{"formula": "A-type lanthanum(III) oxide", "case": "Fe_La, in the growth that favours it most", "xc": "r2SCAN with HSE06 band edges", "remark": "further charges may be stable", "E_form at the VBM (q = +1) [eV]": 0.42, "E_form at the VBM (q = -1) [eV]": 4.73, "E_form at the VBM (q = -2) [eV]": 9.09}
{"formula": "CaZn3O4", "sg": "#8", "case": "Zn_Ca, in the growth that favours it most", "xc": "r2SCAN with HSE06 band edges", "remark": "Its formation energy is below zero at every Fermi level, so either the crystal takes up this defect in bulk, or a competing phase that would limit it isn't listed", "E_form at the VBM (q = 0) [eV]": -1.00}
{"formula": "IGZO (ZnInGaO4)", "sg": "#63", "case": "Mg_Ga, in the growth that favours it most", "xc": "r2SCAN with HSE06 band edges", "remark": "further charges may be stable", "E_form at the VBM (q = 0) [eV]": 1.36, "E_form at the VBM (q = -1) [eV]": 2.63}
{"formula": "cadmium(II) sulfide (CdS)", "sg": "#186", "case": "Cd_i, in the growth that favours it most", "xc": "r2SCAN+rVV10 with HSE06 band edges", "E_form at the VBM (q = +2) [eV]": -1.41}
{"formula": "strontium cyanate (SrC2O2N2)", "sg": "#161", "case": "O_N, site 18b at 0.04 0.13 0.38, in equilibrium with the phases into which the crystal would decompose", "xc": "r2SCAN with HSE06 band edges", "E_form at the VBM (q = 0) [eV]": 3.26, "E_form at the VBM (q = -1) [eV]": 7.06}
{"formula": "Cu2CdGeTe2Se2", "sg": "#5", "case": "Er_Cd, in the growth that favours it most", "xc": "r2SCAN+rVV10 with HSE06 band edges", "E_form at the VBM (q = +1) [eV]": 1.42, "E_form at the VBM (q = 0) [eV]": 2.19, "E_form at the VBM (q = -1) [eV]": 3.06}
{"formula": "Sr2CoTaO6", "sg": "Fm-3m", "case": "N on O's site, in the growth that favours it most", "xc": "r2SCAN with HSE06 band edges", "E_form at the VBM (q = -1) [eV]": 5.32}
{"formula": "Mg3TeSe2", "sg": "#9", "case": "Li_Mg, site 4a at 0.03 0.24 0.5, in the growth that favours it most", "xc": "r2SCAN+rVV10 with HSE06 band edges", "remark": "further charges may be stable", "E_form at the VBM (q = 0) [eV]": 1.02, "E_form at the VBM (q = -1) [eV]": 2.12}
{"formula": "Ca5Ge3O11", "sg": "#2", "case": "N_O, site 2i at 0.37 0.34 0.42, in the growth that favours it most", "xc": "r2SCAN with HSE06 band edges", "E_form at the VBM (q = +1) [eV]": 3.09, "E_form at the VBM (q = 0) [eV]": 3.10, "E_form at the VBM (q = -1) [eV]": 4.70}
{"formula": "MgMo3S4", "sg": "#2", "case": "H_i, in the growth that favours it most", "xc": "r2SCAN with HSE06 band edges", "E_form at the VBM (q = +1) [eV]": 0.57, "E_form at the VBM (q = 0) [eV]": 2.43, "E_form at the VBM (q = -1) [eV]": 3.70}
{"formula": "inverse spinel magnesium gallium oxide", "sg": "#91", "case": "Mg_i, in the growth that favours it most", "xc": "r2SCAN with HSE06 band edges", "remark": "further charges may be stable", "E_form at the VBM (q = +2) [eV]": -3.17}
{"formula": "CsAsSe2", "sg": "#61", "case": "Ge_As, in the growth that favours it most", "xc": "r2SCAN+rVV10 with HSE06 band edges", "E_form at the VBM (q = +1) [eV]": 0.86, "E_form at the VBM (q = 0) [eV]": 0.90, "E_form at the VBM (q = -1) [eV]": 1.84}
{"formula": "GaAl2N3", "sg": "#8", "case": "Al_i, in the growth that favours it most", "xc": "r2SCAN with HSE06 band edges", "remark": "further charges may be stable", "E_form at the VBM (q = +3) [eV]": -0.23}
{"formula": "BaGa2As2", "sg": "#14", "case": "Va_Ga, site 4e at 0.44 0.01 0.76, in the growth that favours it most", "xc": "r2SCAN+rVV10 with HSE06 band edges", "E_form at the VBM (q = -1) [eV]": 2.30, "E_form at the VBM (q = -2) [eV]": 3.34, "E_form at the VBM (q = -3) [eV]": 4.37}
{"formula": "MgBeSe2", "sg": "I-42d", "case": "Li on Mg's site, in the growth that favours it most", "xc": "r2SCAN with HSE06 band edges", "remark": "further charges may be stable", "E_form at the VBM (q = +1) [eV]": 1.23, "E_form at the VBM (q = 0) [eV]": 0.82, "E_form at the VBM (q = -1) [eV]": 1.60}
{"formula": "cubic yttrium(III) oxide", "case": "Be_Y, site 8a at 0 0 0, in the growth that favours it most", "xc": "r2SCAN with HSE06 band edges", "E_form at the VBM (q = +3) [eV]": 1.16, "E_form at the VBM (q = +2) [eV]": 1.88, "E_form at the VBM (q = 0) [eV]": 3.65, "E_form at the VBM (q = -1) [eV]": 5.18}